Computed values

GFN1-xTB (tight binding) run on ordered Si₀.₃₇₅Ge₀.₆₂₅ (P4̄3m) finished: volume of the unit cell = 187.3 Å³, number of atoms in the cell = 8
r2SCAN+D3(BJ)-ATM run on VBiO₄ (C2) finished: cell volume V = 179.8 Å³, number of formula units Z = 2
r2SCAN+U+rVV10 run on MnC₂O₅ (Fd3̄m) finished: volume of the conventional unit cell (128 atoms) = 1078 Å³
r2SCAN+D3(BJ)-ATM+SOC run on AlZn₂Au₃ (Cmmm) finished: unit cell volume = 185.9 Å³, number of formula units Z = 2, volume per atom = 15.49 Å³